Simulation summary

According to r²SCAN, Ce1 Co3 Ni2 (P6/mmm, No. 191) has a formation energy per atom of -0.14 eV/atom.

According to r2SCAN+U, NiUO4 (Imma) has a formation energy per atom of -2.66 eV/atom.

At the r²SCAN level, Se1 Te1 Ti1 (P$\bar{3}$m1, No. 164) shows a formation energy per atom of -1.05 eV/atom.

According to GGA-PBE, Cs6 Pd1 Rb1 Te2 (P1, No. 1) has a formation energy per atom of -0.58 eV/atom.

According to r2SCAN+rVV10, Ga2 Na2 S6 Sn1 (Fdd2, No. 43) has a density ρ of 3.08 g/cm³, a signed distance to the hull of all other phases (positive above) of 2 meV atom⁻¹ and a cohesive energy E$_c$ of 3.71 eV/atom. As measured, it has a density of 3.073 g/cm³ (α, orthorhombic, X-ray density).

At the r2SCAN+rVV10 level, Br6 Cs2 Sn1 (P$\bar{3}$m1, No. 164) shows a net spin moment of 0.00 μB/atom.

At the GGA-PBEsol level, TaRuNiAl (P4mm) (remark: without LO-TO splitting) shows a highest optical phonon frequency at Γ of 325 cm^-1.

According to r2SCAN+rVV10, ReMn2CuH6 (Fm-3m) has a density ρ of 7.57 g/cm³, a signed distance to the hull of all other phases (positive above) of 137 meV atom⁻¹ and a cohesive energy E$_c$ of 3.21 eV/atom.

According to optB86b-vdW, C1 Mo1 V1 (P3m1, No. 156) (keeping the TaVC lattice) has a density of states within about 0.2 eV of the Fermi energy of 0.546 states/eV per atom and an avg. Fermi velocity v$_F$ of 4.214 10⁵ m/s.

According to r2SCAN+rVV10, Os1 P1 Ti1 (P$\bar{6}$2m, No. 189) has a density ρ of 10.84 g/cm³, a cohesive energy E$_c$ of 6.61 eV/atom and a D(E$_F$) of 0.798 per eV per atom.

At the r²SCAN level, N4 Ta1 Ti2 Zr1 (P4mm, No. 99) shows an elastic tensor component C$_{33}$ of 563.3 GPa, an elastic tensor component C$_{44}$ of 133.1 GPa, a polycrystalline Poisson's ratio ν (Hill average) of 0.257, a longitudinal sound speed in the polycrystalline material of 7.807 km/s, a v$_t$ (polycrystal) of 4.468 km/s and a Θ$_D$ (elastic) of 675.0 K.

According to WC, the (100) surface plane of Ni4 Ti1 W1 (C2/m, No. 12) (thickness t = 11.7 Å) has a calculated E$_{gap}$ of 0.00 eV.

At the PET-MAD-S 1.6 (machine-learned potential) level, CdI2-type PdTe$_2$ (under biaxial strain of -1.2% in the (0001) plane) shows a strain-induced change in total energy of 2.423 meV atom⁻¹ and an average in-plane stress (σ$_{xx}$ + σ$_{yy}$)/2 (tensile > 0) of -1.280 GPa.

According to r2SCAN, of the electrons alone, at long wavelengths, CaRe2O8 (I-4) has a n of 1.763 and a birefringence Δn of 0.062.

At the HSE level, Ag2 F1 (P$\bar{4}$m2, No. 115) shows a net spin moment of 0.00 μB/atom.

At the r²SCAN level, NaPtP (P213) shows a density ρ of 6.81 g/cm³, a signed distance to the hull of all other phases (positive above) of -11 meV atom⁻¹, a cohesive energy E$_c$ of 4.10 eV/atom and a D(E$_F$) of 0.17 per eV per atom.